Calculated properties

## alpha-P3N5 in C2/c, O_N defect, site 8f at 0.13 0.36 0.19, in equilibrium with the phases into which the crystal would decompose
r²SCAN with HSE06 band edges results
formation energy (EF = Eg/2): 1.22 eV

## TaFeGe in P-62m
r2SCAN results
net magnetic moment μ: 0.00 μB/atom

## Fm-3m NiO(100) on P-4m2 InGaP2(001) [zincblende (100)]
r²SCAN+rVV10 results
ideal work of separation: 1.12 J m⁻²
smallest cross-interface atomic separation: 1.94 Å
interfacial dipole energy: -0.65 eV

## Ba3Au4 in Immm
r2SCAN results
reflectivity at 450 nm: 47 %
reflectivity at 550 nm: 36 %
reflectivity at 633 nm: 49 %
reflectivity at 650 nm: 51 %